Formula  Symmetry  Method  Result
monoclinic Ga2AsN  Cm, No. 8  PET-OMAD-S (machine-learned potential)  unit cell volume (Z = 6) 387.5 Å³
AgB  R-3m  PBEsol  unit cell volume (hexagonal axes) 142.8 Å³; number of atoms in the cell 12
rhombohedral Ta2Ca3O8  R-3m, No. 166  SevenNet-0 (machine-learned potential)  cell volume (hexagonal axes, Z = 3) 587.7 Å³
orthorhombic BiAg2NaTe4  Fmm2, No. 42  PET-OMAD-S (machine-learned potential)  unit cell volume (Z = 4) 1133 Å³
tetragonal GaCaBa2O  P4/mmm, No. 123  r2SCAN  cell volume V (5 atoms) 144.7 Å³; volume per atom 28.94 Å³
orthorhombic ZnIr2YLa  Pmmn, No. 59  PET-OMat-S (machine-learned potential)  conventional cell volume 425.0 Å³; number of formula units Z 4
LaGa6  P4/mmm  PBEsol  conventional cell volume 138.6 Å³; number of formula units Z 1; volume per atom 19.80 Å³
Pb4HgS3Se2  R3m  MACE-MPA-0 (machine-learned potential)  unit-cell volume (hexagonal axes) 815.3 Å³; number of formula units Z 3
rhombohedral Ca3Ba3AsP5  R3, No. 146  HSE12  unit-cell volume (hexagonal axes, 36 atoms) 1055 Å³
MnCoB  Ima2  r2SCAN  unit cell volume 110.9 Å³; number of formula units Z 4
orthorhombic CuAu2Mg3  Cmmm, No. 65  HSEsol  unit cell volume (12 atoms) 199.4 Å³; volume per atom 16.62 Å³
rhombohedral ReUO6  R32, No. 155  r2SCAN+rVV10  unit cell volume (hexagonal axes, 240 atoms) 3382 Å³; volume per atom 14.09 Å³